DFT results

1. Zr6AlGaSe2 [Amm2]: HSE06 unit cell volume 422.5 Å³, number of atoms in the cell 20, volume per atom 21.13 Å³
2. Na2CuO2 [Immm]: RPBE (remark: doubtful) cell volume V (Z = 2) 142.3 Å³
3. WSe3 [P-42_1m]: PBE cell volume 690.6 Å³, number of formula units Z 4
4. Cs3Pb2NpTe6 [C2/m]: r2SCAN+rVV10 volume of the unit cell 987.4 Å³, number of atoms in the cell 24
5. Sc3Ni8In [R3m]: r2SCAN unit cell volume (hexagonal axes, 36 atoms) 481.0 Å³
6. ScMgIn2 [P4/mmm]: r2SCAN unit cell volume 87.28 Å³, number of formula units Z 1
7. In2SiS [R3m]: SevenNet-0 (machine-learned potential) cell volume (hexagonal axes, 12 atoms) 341.8 Å³
8. MgTiW3N6 [P1]: r2SCAN cell volume 113.3 Å³, number of atoms in the cell 11, volume per atom 10.30 Å³
9. MoRhPd4 [P2/m]: r2SCAN volume of the unit cell 88.32 Å³, number of formula units Z 1, volume per atom 14.72 Å³
10. CaSn2S3 [P-3m1]: HSE06 cell volume 146.7 Å³, number of atoms in the cell 6
11. Y23Ir20 [R-3m]: r2SCAN volume of the conventional unit cell (hexagonal axes) 2728 Å³, number of formula units Z 3
12. SO2 [Fm-3m]: vdW-DF3-opt2 volume of the unit cell 117.7 Å³, number of formula units Z 4